We ran r²SCAN on the (103) surface of Sr2Ti2As2OF2 (I4/mmm) (outermost layer TiO, subsurface As, from the bulk band edges) and found that its surface ionization energy is 3.06 eV.